Computed values

Task: estimate the r2SCAN result for intermetallic Hf3CoCu2Al3 [P-62m, no. 189].
Answer: E_above_hull 0.0 meV/atom, energy of cohesion 5.19 eV per atom, Fermi-level density of states 0.58 per eV per atom, bare electronic specific heat coefficient γ 12.24 mJ/(mol K²), D_calc 9.38 g/cc and DFT+SOC formation energy -0.484 eV per atom

Task: estimate the r2SCAN result for ScZr3Sb2 [I4mm].
Answer: E_above_hull 0.0 meV/atom, energy of cohesion 5.16 eV per atom, Fermi-level density of states 0.92 per eV per atom, bare electronic specific heat coefficient γ 13.02 mJ/(mol K²), D_calc 6.82 g/cc and DFT+SOC formation energy -0.790 eV per atom

Q: What does r2SCAN give for strontium cobalt phosphide (SrCoP) [P213, no. 198]?
A: The E_above_hull is 135 meV/atom, the energy of cohesion is 4.04 eV per atom, the Fermi-level density of states is 0.31 per eV per atom, the bare electronic specific heat coefficient γ is 2.19 mJ/(mol K²) and the D_calc is 5.18 g/cc.

Task: estimate the r2SCAN result for intermetallic La5Ir3In2 [I213, no. 199].
Answer: E_above_hull 2 meV/atom, energy of cohesion 5.34 eV per atom, Fermi-level density of states 1.11 per eV per atom, bare electronic specific heat coefficient γ 26.2 mJ/(mol K²), D_calc 9.37 g/cc and DFT+SOC formation energy -0.747 eV per atom